DFT results

Cs3RbCa2F9 (P-3m1, #164) | HSE06 | theoretical gap of one spin 8.83 eV